Computed values

Q: What does r2SCAN+SOC give for monoclinic bismuth triselenide (Bi2Se3) (P2_1/m) (-4.5% equibiaxial strain in (100))?
A: The E_strain is 24.27 meV per atom and the mean biaxial stress (tension positive) is -2.562 GPa.